- lead manganese fluoride PbMn2F6 (#162): MACE-MPA-0 (machine-learned potential) unit cell volume 149.1 Å³, number of formula units Z 1
- intermetallic La8Co3Zn2 (#10): r²SCAN unit-cell volume (Z = 1) 381.0 Å³
- intermetallic In2CoNiSn2 (#160): PBEsol unit cell volume (hexagonal axes, 18 atoms) 343.5 Å³, volume per atom 19.08 Å³
- MgRh2In (Fm-3m): HSE12 cell volume V 245.9 Å³, number of formula units Z 4
- NbO2(OCN) (#4): rev-vdW-DF2 unit cell volume 180.1 Å³, number of atoms in the cell 12
- Be (#194): r²SCAN unit cell volume (2 atoms) 15.80 Å³
- ordered AlP0.5As0.5 (#6): GFN1-xTB (tight binding) unit cell volume (4 atoms) 85.79 Å³
- KNaS (Pnma): PET-OMAD-S (machine-learned potential) conventional cell volume 403.9 Å³, number of atoms in the cell 12
- lanthanum osmium silicide LaOs2Si2 (#139): WC cell volume V (Z = 2) 175.9 Å³, volume per atom 17.59 Å³
- sodium rubidium bismuth sulfide NaRbBi2S4 (#5): r²SCAN conventional cell volume 471.2 Å³, number of atoms in the cell 16, volume per atom 29.45 Å³
- intermetallic NbRuAl2 (#119): PBE unit cell volume 122.8 Å³, number of formula units Z 2, volume per atom 15.35 Å³
- intermetallic SrCa3Rh4Sn4 (#107): PBEsol volume of the unit cell 557.3 Å³, number of formula units Z 2, volume per atom 23.22 Å³
- CuAu-ordered InGaP2 (#115): PBEsol volume of the conventional unit cell 90.52 Å³, number of formula units Z 1
- rubidium lithium manganese arsenide RbLiMn2As2 (#129): r2SCAN+rVV10 unit-cell volume (12 atoms) 262.6 Å³, volume per atom 21.88 Å³
- Zn3SbI3 (Pm): r²SCAN volume of the unit cell (7 atoms) 239.7 Å³
- Ho5SbTe5 (#12): r2SCAN+rVV10 unit cell volume 671.2 Å³, number of formula units Z 2, volume per atom 30.51 Å³
- zircon-type YAsO4 (#141): PBE0 unit-cell volume (Z = 4) 313.9 Å³
- sodium palladium hydride NaPd3H6 (#65): r²SCAN unit cell volume (Z = 2) 176.4 Å³
- La2Pd4AsP3 (P-4m2): r²SCAN cell volume V 184.3 Å³, number of formula units Z 1
- sodium indium telluride NaInTe (#62): r²SCAN unit cell volume 379.8 Å³, number of formula units Z 4
- RbC2O2 (#123): r2SCAN+rVV10 volume of the conventional unit cell (Z = 2) 173.7 Å³
- ScBN2 (P-6m2): rev-vdW-DF2 unit cell volume 43.69 Å³, number of atoms in the cell 4
- tin silicide SnSi7 (#6): GFN1-xTB (tight binding) unit cell volume 183.7 Å³, number of formula units Z 1
- TaNbF8 (Cmmm): optB86b-vdW unit cell volume (20 atoms) 267.1 Å³, volume per atom 13.36 Å³